compound & space group & functional & remark & result \\
\hline
FeCo3Ga2 & P-3m1, no. 164 & r2SCAN meta-GGA & - & elastic constant C11 354 GPa; elastic constant C12 121 GPa; elastic constant C13 94.7 GPa; elastic constant C33 366 GPa; elastic constant C44 90.3 GPa; elastic constant C14 38.1 GPa \\
SrMnN2 & P2_1/c, no. 14 & r2SCAN meta-GGA & - & elastic constant C46 -3.6 GPa \\
Ca2InMoO6 & C2/m & r²SCAN+U & - & elastic constant C44 71.3 GPa; elastic constant C55 76.3 GPa; elastic constant C66 47.8 GPa; elastic constant C15 3.2 GPa; elastic constant C25 -20.9 GPa; elastic constant C35 -30.5 GPa \\
Ni2Ru & C2/m & r2SCAN meta-GGA & - & elastic constant C11 423 GPa; elastic constant C12 206 GPa; elastic constant C13 150 GPa; elastic constant C22 336 GPa; elastic constant C23 177 GPa; elastic constant C33 389 GPa \\
LaRh(BO3)2 & R-3 & r2SCAN meta-GGA & - & elastic constant C15 -20.1 GPa \\
copper(II) orthovanadate & P2_1/c, no. 14 & r2SCAN meta-GGA & - & elastic constant C11 230 GPa; elastic constant C12 109 GPa; elastic constant C13 54.3 GPa; elastic constant C22 216 GPa; elastic constant C23 47.5 GPa; elastic constant C33 59.3 GPa \\
MnNiPtZn & I-4m2 & r2SCAN meta-GGA & - & elastic constant C11 227 GPa; elastic constant C12 134 GPa; elastic constant C13 151 GPa; elastic constant C33 230 GPa; elastic constant C44 102 GPa; elastic constant C66 95.6 GPa \\
RuZnSn & I4/mmm, no. 139 & r2SCAN meta-GGA & elastically unstable & elastic constant C13 106 GPa; elastic constant C33 233 GPa; elastic constant C44 91.3 GPa; elastic constant C66 89.3 GPa \\
La2AgO4 & I4/mmm & r2SCAN meta-GGA & - & elastic constant C11 274 GPa; elastic constant C12 127 GPa; elastic constant C13 55.5 GPa; elastic constant C33 189 GPa; elastic constant C44 28.7 GPa; elastic constant C66 93.6 GPa \\
Sc4Co3Pt & R-3m, no. 166 & r2SCAN meta-GGA & - & elastic constant C11 201 GPa; elastic constant C12 69.8 GPa; elastic constant C13 69.1 GPa; elastic constant C33 201 GPa; elastic constant C44 66.6 GPa; elastic constant C14 0.3 GPa \\
ordered Mg0.75Zn0.25 & Cmcm, no. 63 & r2SCAN meta-GGA & - & elastic constant C11 66.3 GPa; elastic constant C12 33.9 GPa; elastic constant C13 29.9 GPa; elastic constant C22 81.4 GPa; elastic constant C23 27.3 GPa; elastic constant C33 96.3 GPa \\
CaBr2·4H2O & P-1, no. 2 & r²SCAN+rVV10 & - & elastic constant C11 51.8 GPa; elastic constant C12 17.9 GPa; elastic constant C13 12.8 GPa; elastic constant C22 46.0 GPa; elastic constant C23 20.6 GPa; elastic constant C33 48.7 GPa \\
Hf3Ni4As4 & I-42m, no. 121 & r2SCAN meta-GGA & - & elastic constant C11 224 GPa; elastic constant C12 90.2 GPa; elastic constant C13 89.9 GPa; elastic constant C33 224 GPa; elastic constant C44 72.6 GPa; elastic constant C66 78.7 GPa \\
Mg4Ag3Au & R-3m, no. 166 & r2SCAN meta-GGA & - & elastic constant C11 137 GPa; elastic constant C12 52.3 GPa; elastic constant C13 38.3 GPa; elastic constant C33 151 GPa; elastic constant C44 28.3 GPa; elastic constant C14 -19.1 GPa \\
ZnInGaSe2S2 & P1, no. 1 & r2SCAN meta-GGA & - & elastic constant C44 35.2 GPa; elastic constant C55 34.5 GPa; elastic constant C66 30.5 GPa; elastic constant C14 -0.2 GPa; elastic constant C15 0.3 GPa; elastic constant C16 0.7 GPa \\
PtZnAl2 & Cmcm & r2SCAN meta-GGA & - & elastic constant C11 87.9 GPa; elastic constant C12 115 GPa; elastic constant C13 88.8 GPa; elastic constant C22 268 GPa; elastic constant C23 75.2 GPa; elastic constant C33 250 GPa \\
CaY2F8 & Fmm2, no. 42 & r2SCAN meta-GGA & elastically unstable & elastic constant C44 11.6 GPa; elastic constant C55 -12.0 GPa; elastic constant C66 36.7 GPa \\
SrCu2Se2 & P-3m1, no. 164 & r2SCAN meta-GGA & elastically unstable & elastic constant C11 115 GPa; elastic constant C12 40.6 GPa; elastic constant C13 39.1 GPa; elastic constant C33 120 GPa; elastic constant C44 -9.2 GPa; elastic constant C14 1.3 GPa \\
PtCuZn4 & C2/m, no. 12 & r2SCAN meta-GGA & - & elastic constant C46 -0.6 GPa \\
Sc2MgPt4Al & P4/mmm, no. 123 & r2SCAN meta-GGA & - & elastic constant C11 265 GPa; elastic constant C12 97.8 GPa; elastic constant C13 110 GPa; elastic constant C33 260 GPa; elastic constant C44 58.8 GPa; elastic constant C66 12.9 GPa \\
HfV2MoO6 & R3, no. 146 & r²SCAN+U & - & elastic constant C11 291 GPa; elastic constant C12 148 GPa; elastic constant C13 148 GPa; elastic constant C33 278 GPa; elastic constant C44 70.9 GPa; elastic constant C14 -8.5 GPa \\
Zr2NiGeSi & C2/m, no. 12 & r2SCAN meta-GGA & - & elastic constant C44 103 GPa; elastic constant C55 86.0 GPa; elastic constant C66 95.1 GPa; elastic constant C15 -13.3 GPa; elastic constant C25 11.2 GPa; elastic constant C35 13.6 GPa \\
BaSiSe3 & C2/m, no. 12 & r²SCAN+rVV10 & - & elastic constant C46 2.8 GPa \\
Ba4Bi3MgO12 & Im-3m, no. 229 & r2SCAN meta-GGA & - & elastic constant C11 226 GPa; elastic constant C12 64.5 GPa; elastic constant C44 71.4 GPa \\
Y2NiIrSi4 & Amm2, no. 38 & r2SCAN meta-GGA & - & elastic constant C11 194 GPa; elastic constant C12 85.9 GPa; elastic constant C13 134 GPa; elastic constant C22 183 GPa; elastic constant C23 95.0 GPa; elastic constant C33 216 GPa \\
Ca2YTaN4 & P2/m, no. 10 & r2SCAN meta-GGA & - & elastic constant C44 117 GPa; elastic constant C55 98.0 GPa; elastic constant C66 142 GPa; elastic constant C15 9.7 GPa; elastic constant C25 7.1 GPa; elastic constant C35 -5.3 GPa \\
MgIn2 & Immm, no. 71 & r2SCAN meta-GGA & - & elastic constant C11 63.7 GPa; elastic constant C12 31.5 GPa; elastic constant C13 42.4 GPa; elastic constant C22 79.6 GPa; elastic constant C23 31.9 GPa; elastic constant C33 62.6 GPa \\
Sr3MnO5 & I4/mcm, no. 140 & r²SCAN+U & - & elastic constant C11 144 GPa; elastic constant C12 45.5 GPa; elastic constant C13 66.4 GPa; elastic constant C33 170 GPa; elastic constant C44 47.8 GPa; elastic constant C66 51.0 GPa \\
V8CN2 & C2/m, no. 12 & r2SCAN meta-GGA & - & elastic constant C11 434 GPa; elastic constant C12 148 GPa; elastic constant C13 151 GPa; elastic constant C22 461 GPa; elastic constant C23 180 GPa; elastic constant C33 373 GPa \\
V8Mo3 & C2/m & r2SCAN meta-GGA & - & elastic constant C11 284 GPa; elastic constant C12 169 GPa; elastic constant C13 188 GPa; elastic constant C22 274 GPa; elastic constant C23 194 GPa; elastic constant C33 258 GPa \\
AuSn2Bi & Cmcm, no. 63 & r²SCAN+rVV10 & - & elastic constant C44 22.4 GPa; elastic constant C55 11.2 GPa; elastic constant C66 1.1 GPa \\
Ca2AgCoF8 & Cmmm, no. 65 & r²SCAN+U & - & elastic constant C11 144 GPa; elastic constant C12 4.7 GPa; elastic constant C13 62.5 GPa; elastic constant C22 148 GPa; elastic constant C23 35.7 GPa; elastic constant C33 133 GPa \\